DFT results

cubic ZnMnCr4S8 (space group F-43m) (at 600 kelvin) was studied in DFT (r2SCAN), where its κ_lat equals 7.9 W m-1 K-1, its isotope-pure lattice thermal conductivity (LTC) equals 8.0 W m-1 K-1, its lattice thermal conductivity κL for 100 nm grains equals 4.6 W m-1 K-1, its lattice thermal diffusivity equals 3.6 mm²/s, its constant-volume volumetric heat capacity ρc_v equals 2.21 MJ/(m³ K) and its anharmonic linewidth/frequency (heat-capacity-weighted, %) equals 1.4.
orthorhombic LiLaTh2N4 (space group Cmcm) was studied in r2SCAN shifted to the HSE06 gap, where its refractive index n (λ → ∞) equals 2.65, its optical dielectric constant equals 7.01, its index of refraction at 589 nm equals 2.89, its static electronic birefringence equals 0.174, its Δn at 589 nm equals 0.348 and its direct absorption edge (α = 1 μm⁻¹) equals 2.20 eV.
Within r2SCAN + SOC, electrons in AuBS2 (space group C2/c) is found to have a thermoelectric power at 300 K and a carrier density of 1e+18 cm⁻³ of -649 μV/K, a thermoelectric power at 300 K and a carrier density of 1e+19 cm⁻³ of -451 μV/K, a thermoelectric power at 300 K and a carrier density of 1e+20 cm⁻³ of -257 μV/K and a thermoelectric power at 300 K and a carrier density of 1e+21 cm⁻³ of -88 μV/K.
Within hybrid DFT (HSE06), the (10-14) surface of Ba3Mn2IrO9 (space group R-3m) (ending in half a plane of O over Ba, from the bulk band edges) is found to have a surface IP of 5.01 eV.
tetragonal Sr2MnPt7P3 (space group I-4m2) was studied in DFT (r2SCAN), where its magnetisation μ0M equals 0.25 T and its electron spin polarisation at εF equals 10 %.
monoclinic Ba4Ag5Au2 (space group P2/m) was studied in DFT (r2SCAN), where its reflectivity for light of wavelength 450 nm equals 45 %, its reflectivity for light of wavelength 550 nm equals 52 %, its reflectivity for light of wavelength 633 nm equals 53 % and its reflectivity for light of wavelength 650 nm equals 53 %.
layered hexagonal MgMoN2 (elements: metals) was studied in r2SCAN+rVV10, where its lowest antisite pair formation energy equals 5.79 eV.
Within PET-OMat-S (machine-learned potential), CaCuAl (space group P-6m2) (remark: doubtful: it relaxed to a cell whose proportions differ from the given one's by over 8%) is found to have a formation energy of -0.20 eV/atom.
Within hybrid DFT (HSE06), a neutral Na interstitial in CsNaPb2Br6 (space group R3) (30-atom cell) (remark: doubtful) is found to have a net μ_spin per cell of 0.500 Bohr magnetons and a maximum atom-resolved spin moment of 0.046 Bohr magnetons.
Within DFT (r2SCAN), orthorhombic La2Ni3Ga2 (space group Cmcm) is found to have a Vzz at the Ga nucleus of 3.69 ×10²¹ V/m², a gallium electric field gradient (EFG) asymmetry parameter of 0.95, a Ga NQCC (absolute value) of 15.3 MHz and a highest Ga NQR frequency of 8.70 MHz.
Zr2TaRe3 (space group R-3m) was studied in DFT (r2SCAN), where its ρ equals 14.14 g/cc, its energy above the convex hull of competing phases equals 13 meV/atom, its cohesive energy Ec equals 7.39 eV/atom and its N(EF) equals 0.63 per eV per atom.
Within r2SCAN+rVV10, tetragonal FrDyTe4 (space group P4/nbm) is found to have an effective mass of electrons in the (001) plane of 0.42 m_0 and a me* along c of 3.7 m_0.